Computed values

Pb2Hg2S3Se (R3m) | DFT (PBE) | unit cell volume (hexagonal axes, 24 atoms) 773.7 Å³ | volume per atom 32.24 Å³
Ba₂HfO₄ (Pbam, No. 55) | SevenNet-l3i5 (machine-learned potential) | unit cell volume (Z = 2) 241.8 Å³